ruthenium cobalt nickel silicide (RuCoNiSi$_{6}$) (space group Imm2) by PBEsol -> cell volume (Z = 2) 242.5 Å³
Pb$_{4}$Ga$_{4}$GeS$_{12}$ (space group P-42$_{1}$c) by vdW-DF3-opt2 -> volume of the conventional unit cell 985.3 Å³, number of atoms in the cell 42
strontium zinc phosphide (Sr$_{2}$ZnP$_{2}$) (space group Ibam) by HSE06 -> volume of the unit cell (Z = 4) 502.6 Å³, volume per atom 25.13 Å³
LiPdH (space group P4/mmm) by r²SCAN -> conventional cell volume (3 atoms) 30.26 Å³, volume per atom 10.09 Å³
ordered Hf$_{0.5}$Zr$_{1.5}$Ni (space group P4mm) by LDA -> unit-cell volume (6 atoms) 103.3 Å³, volume per atom 17.22 Å³
rubidium cadmium thorium selenide (Rb$_{2}$CdThSe$_{4}$) (space group P2/m) by r2SCAN+rVV10 -> unit cell volume (Z = 1) 247.3 Å³
BeGeN$_{2}$ (space group I-42d) by r²SCAN -> cell volume V (16 atoms) 147.0 Å³, volume per atom 9.190 Å³
V-Pt-Cd compound V$_{6}$PtCd (space group Pm-3) by MS-PBEl -> conventional cell volume (Z = 1) 113.7 Å³